FeBi in No. 63 by GGA-PBEsol (remark: not the ground state) -> volume of the conventional unit cell 154.5 Å³, number of atoms in the cell 8
Bi2O2(SO4) in C2/c by r²SCAN -> unit cell volume 472.3 Å³, number of formula units Z 4
Al6AsP5 in No. 8 by GFN1-xTB (tight binding) -> volume of the conventional unit cell (Z = 2) 514.5 Å³
Ta2NbWC4 in No. 99 by r²SCAN -> unit-cell volume 87.60 Å³, number of atoms in the cell 8
BAl2Sb2As in No. 156 by r²SCAN -> volume of the conventional unit cell (12 atoms) 291.0 Å³, volume per atom 24.25 Å³
C2H6Zn in No. 14 by rVV10 (remark: doubtful: two programs disagree under rVV10) -> conventional cell volume (18 atoms) 174.2 Å³
BiAs3Te3 in No. 8 by GGA-PBEsol -> volume of the unit cell 379.6 Å³, number of formula units Z 2
RbAuSe in No. 63 by r2SCANh -> unit cell volume (12 atoms) 395.0 Å³
Cu2MoO4 in No. 70 by r2SCAN+U -> conventional cell volume (Z = 8) 909.4 Å³
MnAu3 in No. 139 by MACE-MPA-0 (machine-learned potential) (remark: not the ground state) -> volume of the conventional unit cell 278.4 Å³, number of atoms in the cell 16, volume per atom 17.40 Å³
MgGeAs2 in No. 122 by GGA-PBEsol -> volume of the unit cell (Z = 4) 393.6 Å³, volume per atom 24.60 Å³
Pt3Te2 in No. 155 by r2SCAN+rVV10 -> unit cell volume (hexagonal axes) 313.9 Å³, number of atoms in the cell 15
Ag3In8Ga in No. 89 by r²SCAN -> unit cell volume (12 atoms) 271.8 Å³
MnHfCl6 in No. 148 by GGA-PBEsol -> volume of the conventional unit cell (hexagonal axes) 565.1 Å³, number of atoms in the cell 24
Sn3SSeTe in Imm2 by SG4 -> unit cell volume (Z = 2) 319.3 Å³
Ta4V5 in No. 164 by SevenNet-0 (machine-learned potential) -> cell volume V 141.4 Å³, number of atoms in the cell 9, volume per atom 15.71 Å³